First-principles data

Compound, System, Method, Remark, Result
amorphous HfSiO4, C atom occupying an O site (CO), HSE06, this method missed its lab check; a learned potential made the glass, "1σ site-to-site variation in the vertical trap level above E_V, charge state change +2 to +1 0.30 eV; 1σ site-to-site variation in the vertical trap level above E_V, charge state change +1 to +2 0.50 eV; 1σ site-to-site variation in the vertical trap level above E_V, charge state change +1 to 0 0.42 eV; 1σ site-to-site variation in the vertical trap level above E_V, charge state change 0 to +1 0.54 eV; 1σ site-to-site variation in the vertical trap level above E_V, charge state change -1 to 0 0.49 eV; 1σ site-to-site variation in the vertical trap level above E_V, charge state change -1 to -2 0.49 eV"
amorphous TiO2, Au atom occupying a Ti site (AuTi), HSE06, this method missed its lab check; a learned potential made the glass, "1σ site-to-site variation in the vertical trap level above E_V, charge state change 0 to -1 0.22 eV; 1σ site-to-site variation in the vertical trap level above E_V, charge state change -1 to 0 0.08 eV; 1σ site-to-site variation in the vertical trap level above E_V, charge state change -1 to -2 0.18 eV; 1σ site-to-site variation in the vertical trap level above E_V, charge state change -2 to -1 0.34 eV; 1σ site-to-site variation in the vertical trap level above E_V, charge state change -2 to -3 0.30 eV; 1σ site-to-site variation in the vertical trap level above E_V, charge state change -3 to -2 0.37 eV"